Calculated properties

Within r2SCAN+rVV10, UTl2GeTe4 in #10 is found to have an average volume per atom of 33.4 A^3/atom.
amorphous zirconium tantalum oxide (Ta/(Zr+Ta) = 0.47) was studied in r2SCAN+rVV10 (remark: a learned potential made the glass; this method failed its lab check; its conductivities tend to be low), where its k_AF (T = 600 K) equals 0.990 W/m·K.